With HSE, we obtain for AuPdSi₂Sr (space group I-4m2, #119) (+2.4% uniaxial deformation along [110], cell otherwise fixed) a density of states within about 0.2 eV of the Fermi energy of 0.344 states/eV per atom, a ΔE vs. the undeformed cell of 4.861 meV atom⁻¹ and a tension-positive uniaxial stress of 3.272 GPa.
With GGA-PBEsol, we obtain for AgCu₃Ga₅ (space group I-4m2, #119) (remark: doubtful) a density of states within about 0.2 eV of the Fermi energy of 0.300 states/eV per atom.
Calculations on Co5CuAl4 (space group P4/mmm) (at 10 GPa) with PBEsol+SOC yield a density of states within about 0.2 eV of the Fermi energy of 0.716 states/eV per atom and a max. atomic spin moment m_s of 0.032 Bohr magnetons.
Calculations on AlPd₂Y (space group R-3m, #166) with GGA-PBEsol yield a density of states within about 0.2 eV of the Fermi energy of 0.521 states/eV per atom, an average Fermi velocity of 6.058 10⁵ m/s, a modulus of rigidity (Hill average) of 38.27 GPa, a VRH Young's modulus of 101.8 GPa, a stiffness matrix element C11 of 184.1 GPa and a stiffness matrix element C12 of 96.73 GPa.